1. Pt2 Ta5 W1 (P-4m2): BEEF-vdW calculated band gap Eg 0.0 eV